First-principles data

compound	space group	theory	result
cubic VCr₃Ru₄	#229	PBEsol	cell volume (16 atoms) 206.0 Å³; volume per atom 12.87 Å³
rhombohedral MgCdGa₄O₈	#160	MACE-MPA-0 (machine-learned potential)	unit cell volume (hexagonal axes) 475.3 Å³; number of formula units Z 3; volume per atom 11.32 Å³